Calculated properties

Task: estimate the HSE06 result for a (101)-oriented surface of tetragonal RhSn₂ in I4/mcm, No. 140 (10.6 Å film) (remark: doubtful: it includes the strain energy of another functional's geometry).
Answer: γ_surf 0.91 J/m2

Task: estimate the r2SCAN+rVV10 result for the (11-1) surface of Hg2InBi5 in Cm.
Answer: γ_surf 0.46 J/m2

Q: What does r2SCAN give for a (01-18)-oriented surface of rhombohedral Mg₉In₁₄GeS₃₂ in R3m, No. 160?
A: The γ_surf is 0.53 J/m2.

Q: What does r2SCAN+rVV10 give for a (111)-oriented surface of tetragonal Ba₂Mn₂BeAs₂Te₂ in P-4m2, No. 115?
A: The γ_surf is 0.77 J/m2.

Task: estimate the r2SCAN result for a (11-1)-oriented surface of monoclinic Ag₂MgSiSe₃S in Cm, No. 8 (remark: perhaps lowered by a distortion).
Answer: γ_surf 0.39 J/m2

Task: estimate the HSE06 result for a (010)-oriented surface of monoclinic SrCa₅O₆ in C2/m, No. 12 (15.4 Å film).
Answer: γ_surf 1.67 J/m2

Task: estimate the r2SCAN result for the (001) surface of K2NiF4-type Ba2RuO4 in I4/mmm.
Answer: γ_surf 0.47 J/m2

Task: estimate the r2SCAN+rVV10 result for a (110)-oriented surface of orthorhombic Sr₂Au₂Bi in Cmmm, No. 65 (Sr-terminated, with Au beneath).
Answer: γ_surf 0.98 J/m2

Q: What does r2SCAN+rVV10 give for a (10-14)-oriented surface of rhombohedral RbNdS₂ in R-3m, No. 166?
A: The γ_surf is 0.50 J/m2.

Task: estimate the r2SCAN result for a (110)-oriented surface of cubic ScVOs₂ in Fm-3m, No. 225.
Answer: γ_surf 2.67 J/m2

Q: What does r2SCAN give for a (10-1)-oriented surface of monoclinic LiSrLaTeO₆ in Pc, No. 7?
A: The γ_surf is 0.97 J/m2.

Q: What does r2SCAN give for a (10-1)-oriented surface of monoclinic AgTaO₃ in C2/m, No. 12?
A: The γ_surf is 0.70 J/m2.

Task: estimate the r2SCAN result for a (110)-oriented surface of monoclinic PdGe₂Si₂₁O₄₈ in C2, No. 5 (remark: may be polar).
Answer: γ_surf 1.71 J/m2

Q: What does r2SCAN give for a (001)-oriented surface of monoclinic RuAsTe in P2₁/c, No. 14?
A: The γ_surf is 1.12 J/m2.

Q: What does r2SCAN+rVV10 give for the (111) surface of Li2CdSb in Fm-3m (another cut)?
A: The γ_surf is 0.53 J/m2.

Task: estimate the HSE06 result for a (010)-oriented surface of orthorhombic VPd₆Cu₅ in Cmmm, No. 65 (17.5 Å film) (remark: doubtful: it includes the strain energy of another functional's geometry).
Answer: γ_surf 1.38 J/m2

Q: What does r2SCAN give for a (110)-oriented surface of B20 TcSi?
A: The γ_surf is 2.49 J/m2.

Task: estimate the r2SCAN result for a (213)-oriented surface of trirutile Bi₂MgO₆.
Answer: γ_surf 1.02 J/m2

Q: What does LDA (VWN) give for a (001)-oriented surface of orthorhombic VNiGe in Pnma, No. 62 (10.5 Å film) (remark: doubtful: it includes the strain energy of another functional's geometry)?
A: The γ_surf is 2.44 J/m2.

Q: What does r2SCAN+rVV10 give for a (11-1)-oriented surface of monoclinic (S₄)(S₆)(As₄O₆)₂ in Cm, No. 8?
A: The γ_surf is 0.13 J/m2.

Task: estimate the r2SCAN result for a (100)-oriented surface of monoclinic YFeSi₂ in P2₁/m, No. 11.
Answer: γ_surf 1.54 J/m2

Q: What does r2SCAN give for the (10-14) surface of Ti3TaCo8 in R3m?
A: The γ_surf is 2.63 J/m2.

Task: estimate the r2SCAN+rVV10 result for a (332)-oriented surface of cubic Sc₄C₃ in I-43d, No. 220 (remark: may be polar).
Answer: γ_surf 2.31 J/m2

Task: estimate the r2SCAN+rVV10 result for the (10-10) surface of Zn5Te4S in P3m1.
Answer: γ_surf 0.36 J/m2